Q: What does rVV10 give for a freestanding sheet of monoclinic MnAsSe4 (#12) (layer count 1)?
A: The cleavage energy is 0.44 J/m².

Task: estimate the r2SCAN+D3(BJ) result for a sheet of Sc2PTe2 (R-3m) (2 layers).
Answer: cleavage energy 0.42 J/m²

Q: What does PET-MAD-S 1.6+D3(BJ) (machine-learned potential) give for a freestanding sheet of tetragonal CaFAt (#129) (thickness of 2 layers)?
A: The cleavage energy is 0.23 J/m².

Q: What does r2SCAN+D3(BJ) give for a sheet of MgSn4ZnO6 (Cm) (1 layer)?
A: The cleavage energy is 0.35 J/m².

Task: estimate the rVV10 result for a freestanding sheet of monoclinic Sb6SeTe8 (#12) (layer count 1).
Answer: cleavage energy 0.43 J/m²

Q: What does rVV10 give for a freestanding sheet of monoclinic Ga3TeSeS (#8) (layer count 1)?
A: The cleavage energy is 0.31 J/m².

Q: What does r2SCAN+D3(BJ) give for a sheet of ZnS2C2O6F6 (R-3) (2 layers)?
A: The cleavage energy is 0.13 J/m².

Task: estimate the r2SCAN+D3(BJ) result for a sheet of TiSn2S6 (R-3) (1 layer).
Answer: cleavage energy 0.30 J/m²

Q: What does r2SCAN+D3(BJ) give for a freestanding sheet of rhombohedral BiSbSe2Te (#160) (layer count 1)?
A: The cleavage energy is 0.33 J/m².

Task: estimate the PET-MAD-S 1.6+D3(BJ) (machine-learned potential) result for a freestanding sheet of trigonal BiSeBr (#156) (thickness of 4 layers).
Answer: cleavage energy 0.29 J/m²

Q: What does rVV10 give for a freestanding sheet of monoclinic Tl5ScS4 (#12) (thickness of 2 layers)?
A: The cleavage energy is 0.49 J/m².

Task: estimate the HSE06+D3 result for a freestanding sheet of trigonal Zr3SSe5 (#157) (thickness of 2 layers).
Answer: cleavage energy 0.25 J/m²

Task: estimate the r2SCAN+D3(BJ)-ATM+SOC result for a freestanding sheet of monoclinic Cu2Sb2S5 (#12) (layer count 1).
Answer: cleavage energy 0.29 J/m²

Task: estimate the r2SCAN+D3(BJ) result for a sheet of ZrSnSe4 (P21/m) (1 layer).
Answer: cleavage energy 0.32 J/m²

Q: What does r2SCAN+D3(BJ) give for a freestanding sheet of trigonal InSiTe3 (#162) (thickness of 2 layers)?
A: The cleavage energy is 0.29 J/m².

Q: What does MACE-MPA-0+D3(BJ) (machine-learned potential) give for a freestanding sheet of monoclinic BiSbSeTe2 (#8) (thickness of 2 layers)?
A: The cleavage energy is 0.44 J/m².